DFT results

Crystal, Symmetry, Functional, Calculated Eg^dir (with SOC) [eV]
Cs2MgTe2, Ibam, r2SCAN+rVV10, 2.88
BaSr5Te6, C2/m, r2SCAN+rVV10, 2.41
BiSF, P63mc, r²SCAN, 1.55
BaLaCuTe3, Cmcm, r2SCAN+rVV10, 1.14
LiPaPN, P4/nmm, r²SCAN, 0.29